Within PBEsol+DMFT, Y5CoHg4 (P4/mmm) (at 0.5 GPa) is found to have an electronic heat capacity coefficient γ of 29.73 mJ/(mol K²).
Within PBEsol+DMFT, RhGeO4 (Cmmm) (+2% uniaxial strain along [010], other dimensions held) is found to have an electronic heat capacity coefficient γ of 14.484 mJ/(mol K²).
hexagonal Mo₆As₅P (P6̄2m) was studied in PBEsol+DMFT, where its electronic heat capacity coefficient γ equals 14.58 mJ/(mol K²).
orthorhombic CaFeSi₂ (Cmcm) (at 2.5 GPa) was studied in PBEsol+DMFT, where its electronic heat capacity coefficient γ equals 12.004 mJ/(mol K²).